First-principles data

Crystal  Space group  System  Functional  Remark  Result
Ba₃Hf₂N₂₈Si₁₆Y₂  P3m1  He interstitial  r2SCAN meta-GGA  -  binding energy of a single interstitial He atom -0.08 eV; volume occupied by a single inserted He atom 0.2 Å3; He-induced change in net cell magnetic moment (one atom added) 0.00 μB
ζ-diniobium pentoxide  -  He interstitial  r2SCAN meta-GGA  -  binding energy of a single interstitial He atom -0.96 eV; volume occupied by a single inserted He atom 8.6 Å3; He-induced change in net cell magnetic moment (one atom added) 0.00 μB
Ni₅Si₂Y  Immm  He interstitial  r2SCAN meta-GGA  in a cell of 16 atoms  binding energy of a single interstitial He atom -2.61 eV; volume occupied by a single inserted He atom 7.8 Å3